First-principles data

DFT-r2SCAN gives Sb-121 Mossbauer data on RbPuSbO₆ [Imma] a δIS (Sb, rel. to InSb) of 8.34 mm/s, a Sb quadrupole interaction eQV_zz of 2.28 mm/s, a principal EFG component Vzz at the Sb site of -5.19 ×10²¹ V/m² and a ηQ(Sb) of 0.19.

DFT-r2SCAN gives ScZr2 [Cmcm] a plasma frequency along the a axis of 3.1 eV, a ħω_p,b of 3.1 eV and a plasma energy along the c axis of 3.0 eV.

r²SCAN+U predicts that W₄SiO₁₂ [C2/c] has an enthalpy of formation of -2.21 eV/atom.

DFT-r2SCAN predicts that Sc₂FePt₃Si₄ [P4̄m2] has a principal EFG component Vzz at the Sc site of 2.03 ×10²¹ V/m², a ηQ(Sc) of 0.13, a magnitude of the Sc quadrupole coupling constant of 10.8 MHz, a highest zero-field quadrupole resonance frequency of the Sc nuclei of 2.31 MHz and a principal EFG component Vzz at the Fe site of -1.26 ×10²¹ V/m².

r²SCAN+U gives KV(SO₄)₂ [R3̄] a conduction-band density-of-states effective mass of 5.2 m0, a CB effective density of states at 300 K of 3e+20 cm⁻³, an energy separation to the next conduction band of the same spin of 1.99 eV, a separation between the spin-up and spin-down conduction band minima of 1.31 eV, an effective mass of holes of 6.1 m0 and a m*_DOS,h of 8.9 m0.

DFT-r2SCAN predicts that TiRh₂Cd [P4/mmm] has a Ti 3d PDOS per atom integrated over occupied states of 2.7, a Ti 3d-band center vs. EF (occupied states) of -2.87 eV, a Rh 4d PDOS per atom integrated over occupied states of 8.5, a Rh 4d-band center vs. EF (occupied states) of -2.81 eV, a Cd 4d PDOS per atom integrated over occupied states of 10 and a Cd 4d-band center vs. EF (occupied states) of -9.00 eV.

DFT-PBEsol gives double perovskite Ba₂YSbO₆ a median energy of optical excitations of 8.643 eV.

DFT-HSE06 gives Ba23YBiTh7S56 [Cm] a computed band gap Eg of 2.49 eV.

DFT-r2SCAN predicts that the (310) surface of ZrNb7 [Im-3m] has a surface energy σ of 2.21 J m⁻².

r²SCAN+rVV10 gives La₂CoS [Cmcm] a largest spin magnetic moment in an atom-centered sphere of 1.62 Bohr magnetons.

HISS predicts that Ba₂AgAsO₆ [I4/m] (fixed Ba₂AgSbO₆ cell) has a computed minimum direct band gap of 2.259 eV.

DFT-PBEsol gives NbMoCo [Cm] (I4mm ordering) an electronic density of states near the Fermi level (within about 0.4 eV) of 0.964 states/eV per atom.

DFT-r2SCAN gives Li₃CeBi₂S₆ [C2/m] a mean atoms-in-molecules (AIM) charge on Li of 0.91 e, a mean atoms-in-molecules (AIM) charge on Ce of 1.87 e, a mean atoms-in-molecules (AIM) charge on Bi of 1.36 e and a mean atoms-in-molecules (AIM) charge on S of -1.22 e.

r²SCAN+rVV10 gives VRhGe [F4̄3m] a shear modulus G of 66 GPa and a Young's modulus of 176 GPa.

r²SCAN+rVV10 with HSE06 band edges gives Pnma MoO3(100) on Fm-3m Cs2TeBr6(100) a valence-band edge of MoO₃ above that of Cs₂TeBr₆ of -2.46 eV and a conduction-band edge of MoO₃ above that of Cs₂TeBr₆ of -1.70 eV.

r²SCAN+rVV10 gives P3₂21 SiO₂(011̄1) on an I4̄2d CuInSe₂(110) substrate, fit 2 a shortest interatomic distance across the interface of 1.88 angstrom.

DFT-r2SCAN predicts that CaYRh₄Sn₂ [P6̄m2] has a lightness (L*) of 79, a CIELAB red-green coordinate a* of 3, a b* of 2 and a CIE 1976 a,b chroma of 3.

r²SCAN+rVV10 gives FeCH3PO3·H2O [P21] a Bader volume averaged over Fe sites of 9.8 Å3, a Bader volume averaged over H sites of 5.1 Å3, a Bader volume averaged over C sites of 12.9 Å3, a Bader volume averaged over P sites of 3.4 Å3 and a Bader volume averaged over O sites of 15.2 Å3.

DFT-r2SCAN predicts that Cs2NaCo(CN)6 [P21/c] has a stiffness matrix element C11 of 27.7 GPa, a stiffness matrix element C12 of 20.5 GPa, a stiffness matrix element C13 of 14.9 GPa, a stiffness matrix element C22 of 30.7 GPa, a stiffness matrix element C23 of 13.1 GPa and a stiffness matrix element C33 of 41.5 GPa.

r²SCAN+rVV10 gives Rb₃NdTb₂S₆ [C2/m] an electron effective mass along [010] of 0.50 m0, an electron effective mass along a of 0.50 m0 and a conduction-band effective mass normal to the (001) plane of 0.69 m0.

DFT-r2SCAN predicts that SrTcO3 [Pnma] has a stiffness matrix element C11 of 297 GPa, a stiffness matrix element C12 of 107 GPa, a stiffness matrix element C13 of 148 GPa, a stiffness matrix element C22 of 317 GPa, a stiffness matrix element C23 of 137 GPa and a stiffness matrix element C33 of 291 GPa.

DFT-r2SCAN gives chromium nitride [Immm] a magnetic moment of 0.00 μB/atom.

DFT-r2SCAN predicts that AcRu2Si2 [I4/mmm] has a ħω_p (intraband, unscreened) of 3.95 eV, a minimum unscreened plasma energy over polarizations of 3.23 eV, an energy of the lowest-lying plasmon of 15.06 eV, a solar absorptivity of the opaque material of 52 %, a visible light transmittance of a 10 nm film of 29 % and a hyperbolic bandwidth of 0.00 eV.

r²SCAN+rVV10 gives TlGdP₂S₆ [P2₁] an electron effective mass along [010] of 32 m0.

DFT-r2SCAN gives PdAuGa₄ [P4/mmm] a Bader volume averaged over Pd sites of 20.5 Å3, a Bader volume averaged over Au sites of 24.5 Å3 and a Bader volume averaged over Ga sites of 15.8 Å3.

r²SCAN+rVV10 gives Rb₃SnS₃ [C2/m] an atomic volume of 33.0 Å3/atom.

DFT-r2SCAN gives Li₄TcH₅ [I4/m] a valence-band hole effective mass within the ab plane of 3.4 m0 and a hole mass parallel to the c-axis of 0.89 m0.

r²SCAN+U gives Ag₃Cu₄F₁₂ [C2/m] an Ag 4d PDOS at EF (states/eV/Ag atom) of 2.37, a Cu 3d PDOS at EF (states/eV/Cu atom) of 0.047 and a F 2p PDOS at EF (states/eV/F atom) of 0.28.

DFT-r2SCAN gives CrZn₁₅ [P6̄m2] a Cr 3d PDOS per atom integrated over occupied states of 5.4, a Cr 3d-band center vs. EF (occupied states) of -2.11 eV, a Zn 3d PDOS per atom integrated over occupied states of 10 and a Zn 3d-band center vs. EF (occupied states) of -8.07 eV.

DFT-r2SCAN predicts that BiMgVO₅ [P2₁/c] has a phonon cut-off frequency ν_max of 926 1/cm, a highest long-wavelength LO phonon frequency ωLO of 926 1/cm, a phonon band center of 369 1/cm, a first-moment Debye temperature of 707 K, a largest phonon band gap of 165 1/cm and a zero-point energy (ZPE) of 68.6 meV atom⁻¹.

r²SCAN with HSE06 band edges gives Nd on Na's site in Rb2NaHoF6 [I4/m] (remark: 4f levels left out) an ε(+1/+2) − Ev of 7.20 eV, an Ec − ε(+1/+2) of 1.69 eV, an ε(0/+1) − Ev of 7.95 eV, an Ec − ε(0/+1) of 0.94 eV, an ε(−1/0) − Ev of 8.24 eV and an Ec − ε(−1/0) of 0.65 eV.

DFT-HSE06 gives Li₅Lu₃HfPt₁₂Be₄₉Zn₂ [Pmm2] a computed band gap Eg of 0.12 eV.